Computed values

According to r²SCAN+rVV10, gold monosulfide (AuS) (C2/m) (600 K) has a lattice thermal conductivity of 3.9 W/(m K), an isotopically pure lattice thermal conductivity of 3.9 W/(m K), a lattice thermal conductivity in 100 nm grains of 3.2 W/(m K), a lattice thermal diffusivity of 2.0 mm²/s, an isochoric heat capacity of 1.91 MJ/(m³ K) and a heat capacity weighted anharmonic linewidth percent of frequency of 3.3. According to DFT-r2SCAN, VPt8 (I4/mmm) (at 300 K) (remark: metallic, and in good metals electrons carry most of the heat; the lattice part leaves out scattering by electrons, so may be too high) has a lattice thermal conductivity of 4.2 W/(m K), an isotopically pure lattice thermal conductivity of 4.2 W/(m K), a lattice thermal conductivity in 100 nm grains of 3.3 W/(m K), a lattice thermal diffusivity of 1.6 mm²/s, an isochoric heat capacity of 2.67 MJ/(m³ K) and a heat capacity weighted anharmonic linewidth percent of frequency of 1.6.